Calculated properties

[r2SCAN+U] Ni2SnO4 in Cmmm: largest altermagnetic band splitting = 0.47 eV, average AM spin splitting = 0.078 eV, energy gain of the most stable altermagnetic configuration over the lowest non-altermagnetic one = 1.2 meV per magnetic atom
[r2SCAN+U] SrFe2O4 in P21: largest altermagnetic band splitting = 0.11 eV, average AM spin splitting = 0.015 eV, energy gain of the most stable altermagnetic configuration over the lowest non-altermagnetic one = 33.1 meV per magnetic atom
[r2SCAN+U] Ni2V2O7 in C2/c: largest altermagnetic band splitting = 0.21 eV, average AM spin splitting = 0.048 eV, energy gain of the most stable altermagnetic configuration over the lowest non-altermagnetic one = 1.1 meV per magnetic atom
[r2SCAN+U] FeTiO3 in Cc: largest altermagnetic band splitting = 0.07 eV, average AM spin splitting = 0.019 eV, energy gain of the most stable altermagnetic configuration over the lowest non-altermagnetic one = 1.6 meV per magnetic atom
[r²SCAN] AuCrS2 in P63/mmc: largest altermagnetic band splitting = 0.08 eV, average AM spin splitting = 0.014 eV, energy gain of the most stable altermagnetic configuration over the lowest non-altermagnetic one = 3.7 meV per magnetic atom